DFT results

Li2SrUF8 [I-4] / r2SCAN+U shifted to the HSE06 gap / photon energy hν at the 1 per micron onset of direct absorption: 4.79 eV / computed onset–gap separation (E_onset − E_gap): 1.34 eV / photon energy hν at the 10 per micron onset of direct absorption: 7.09 eV / α_dir(589 nm): 0.00 per μm / ideal PCE at 0.5 μm absorber thickness (direct transitions only): 0.1 %
gamma-Fe2WO6 / r2SCAN+U shifted to the HSE06 gap / photon energy hν at the 1 per micron onset of direct absorption: 3.03 eV / computed onset–gap separation (E_onset − E_gap): 0.14 eV / photon energy hν at the 10 per micron onset of direct absorption: 3.53 eV / α_dir(589 nm): 0.00 per μm / ideal PCE at 0.5 μm absorber thickness (direct transitions only): 4.3 %
Y3NS3 [P21/c] / r2SCAN shifted to the HSE06 gap / photon energy hν at the 1 per micron onset of direct absorption: 3.38 eV / computed onset–gap separation (E_onset − E_gap): 0.18 eV / photon energy hν at the 10 per micron onset of direct absorption: 3.71 eV / α_dir(589 nm): 0.00 per μm / ideal PCE at 0.5 μm absorber thickness (direct transitions only): 1.7 %
CaBiO(CO3)F [Pcca] / r2SCAN shifted to the HSE06 gap + SOC / photon energy hν at the 1 per micron onset of direct absorption: 4.26 eV / computed onset–gap separation (E_onset − E_gap): 0.64 eV / photon energy hν at the 10 per micron onset of direct absorption: 5.19 eV / α_dir(589 nm): 0.00 per μm / ideal PCE at 0.5 μm absorber thickness (direct transitions only): 0.1 %
Na2GdYO4 [I-4m2] / r2SCAN shifted to the HSE06 gap / photon energy hν at the 1 per micron onset of direct absorption: 5.75 eV / computed onset–gap separation (E_onset − E_gap): 0.08 eV / photon energy hν at the 10 per micron onset of direct absorption: 6.22 eV / α_dir(589 nm): 0.00 per μm / ideal PCE at 0.5 μm absorber thickness (direct transitions only): 0.0 %
C10H10N8Ni [P-1] / r2SCAN+rVV10 shifted to the HSE06 gap / photon energy hν at the 1 per micron onset of direct absorption: 3.60 eV / computed onset–gap separation (E_onset − E_gap): 0.03 eV / photon energy hν at the 10 per micron onset of direct absorption: 4.23 eV / α_dir(589 nm): 0.00 per μm / ideal PCE at 0.5 μm absorber thickness (direct transitions only): 0.5 %
C4H8Br2CuN2O4 [C2/c] / r2SCAN+rVV10 shifted to the HSE06 gap / photon energy hν at the 1 per micron onset of direct absorption: 3.06 eV / computed onset–gap separation (E_onset − E_gap): 0.08 eV / photon energy hν at the 10 per micron onset of direct absorption: 3.08 eV / α_dir(589 nm): 0.00 per μm / ideal PCE at 0.5 μm absorber thickness (direct transitions only): 3.6 %
K2Pd(SO4)2 [P-1] / r2SCAN shifted to the HSE06 gap / photon energy hν at the 1 per micron onset of direct absorption: 3.77 eV / computed onset–gap separation (E_onset − E_gap): 0.05 eV / photon energy hν at the 10 per micron onset of direct absorption: 5.06 eV / α_dir(589 nm): 0.00 per μm / ideal PCE at 0.5 μm absorber thickness (direct transitions only): 0.3 %
K3Na3SnBr8 [R-3m] / r2SCAN+rVV10 shifted to the HSE06 gap / photon energy hν at the 1 per micron onset of direct absorption: 4.12 eV / computed onset–gap separation (E_onset − E_gap): 0.30 eV / photon energy hν at the 10 per micron onset of direct absorption: 4.18 eV / α_dir(589 nm): 0.00 per μm / ideal PCE at 0.5 μm absorber thickness (direct transitions only): 0.0 %
Ca4GaNbO8 [P2_1/c] / r2SCAN shifted to the HSE06 gap / photon energy hν at the 1 per micron onset of direct absorption: 5.06 eV / computed onset–gap separation (E_onset − E_gap): 0.09 eV / photon energy hν at the 10 per micron onset of direct absorption: 5.40 eV / α_dir(589 nm): 0.00 per μm / ideal PCE at 0.5 μm absorber thickness (direct transitions only): 0.0 %
Si(PO4)(OH) [C2/c] / r2SCAN shifted to the HSE06 gap / photon energy hν at the 1 per micron onset of direct absorption: 9.09 eV / computed onset–gap separation (E_onset − E_gap): 1.18 eV / photon energy hν at the 10 per micron onset of direct absorption: 9.82 eV / α_dir(589 nm): 0.00 per μm / ideal PCE at 0.5 μm absorber thickness (direct transitions only): 0.0 %
C16H19CrS2 [P-1] / r2SCAN+rVV10 shifted to the HSE06 gap / photon energy hν at the 1 per micron onset of direct absorption: 3.26 eV / computed onset–gap separation (E_onset − E_gap): 0.07 eV / photon energy hν at the 10 per micron onset of direct absorption: 3.74 eV / α_dir(589 nm): 0.00 per μm / ideal PCE at 0.5 μm absorber thickness (direct transitions only): 2.2 %
Bi4Ti3O12 [Cc] / r2SCAN shifted to the HSE06 gap + SOC / photon energy hν at the 1 per micron onset of direct absorption: 3.95 eV / computed onset–gap separation (E_onset − E_gap): 0.39 eV / photon energy hν at the 10 per micron onset of direct absorption: 4.27 eV / α_dir(589 nm): 0.00 per μm / ideal PCE at 0.5 μm absorber thickness (direct transitions only): 0.1 %
LaYS3 [Pnma] / r2SCAN+rVV10 shifted to the HSE06 gap / photon energy hν at the 1 per micron onset of direct absorption: 3.58 eV / computed onset–gap separation (E_onset − E_gap): 0.32 eV / photon energy hν at the 10 per micron onset of direct absorption: 3.88 eV / α_dir(589 nm): 0.00 per μm / ideal PCE at 0.5 μm absorber thickness (direct transitions only): 1.1 %
Ca3MoO6 [P2_1/c] / r2SCAN shifted to the HSE06 gap / photon energy hν at the 1 per micron onset of direct absorption: 4.04 eV / computed onset–gap separation (E_onset − E_gap): 0.24 eV / photon energy hν at the 10 per micron onset of direct absorption: 4.20 eV / α_dir(589 nm): 0.00 per μm / ideal PCE at 0.5 μm absorber thickness (direct transitions only): 0.0 %
C18H38FeN14Ni [P-1] / r2SCAN+rVV10 shifted to the HSE06 gap / photon energy hν at the 1 per micron onset of direct absorption: 6.60 eV / computed onset–gap separation (E_onset − E_gap): 1.36 eV / photon energy hν at the 10 per micron onset of direct absorption: 6.92 eV / α_dir(589 nm): 0.00 per μm / ideal PCE at 0.5 μm absorber thickness (direct transitions only): 0.0 %